1. C18H12BrN3O3 [P-1, triclinic]: r²SCAN+D3(BJ) unit-cell volume 746.2 Å³, number of atoms in the cell 74
2. Pt16ZrBi [C2/m, monoclinic]: GFN1-xTB (tight binding) unit-cell volume (36 atoms) 646.7 Å³
3. SnTe3 [P4/mmm, tetragonal]: PBEsol unit-cell volume (Z = 1) 124.9 Å³
4. YCo2Ge2 [I4/mmm, tetragonal]: r2SCAN unit-cell volume (10 atoms) 157.9 Å³
5. Na2MnS6 [R-3, rhombohedral]: r2SCAN unit-cell volume (hexagonal axes, 27 atoms) 540.0 Å³
6. Sc4As3Te [Cmmm, orthorhombic]: r2SCAN unit-cell volume 346.7 Å³, number of atoms in the cell 16
7. ordered In0.375Ga0.375Al0.25N [Pm, monoclinic]: LDA unit-cell volume 196.7 Å³, number of atoms in the cell 16
8. rock-salt InN [Fm-3m]: rSCAN unit-cell volume 100.9 Å³, number of formula units Z 4
9. GaAlAsSb [Pmm2]: PBE unit-cell volume (4 atoms) 107.2 Å³
10. Ti5O9 [P1, triclinic]: r²SCAN+U unit-cell volume 300.2 Å³, number of formula units Z 2
11. PbCdSe2 [P-4m2, tetragonal]: r2SCAN unit-cell volume (Z = 2) 271.2 Å³, volume per atom 33.90 Å³
12. titanium monosulfide (TiS) [P-6m2, hexagonal]: GFN1-xTB (tight binding) unit-cell volume 31.23 Å³, number of atoms in the cell 2
13. NaRhS2 [P-3m1, trigonal]: r²SCAN+D3(BJ)-ATM unit-cell volume 70.08 Å³, number of atoms in the cell 4
14. YAl2S3 [P-3m1, trigonal]: PET-OMat-S (machine-learned potential) unit-cell volume 109.3 Å³, number of formula units Z 1, volume per atom 18.22 Å³
15. Hf2ON [P-3m1, trigonal]: optB86b-vdW unit-cell volume (4 atoms) 46.72 Å³
16. PtZrIrS5 [Pm, monoclinic]: r²SCAN+rVV10 unit-cell volume 1568 Å³, number of formula units Z 10